First-principles data

| Crystal | Space group | Method | C16 [GPa] |
|---|---|---|---|
| Ti4BTe2 | I4/m | DFT-r2SCAN | 6.7 |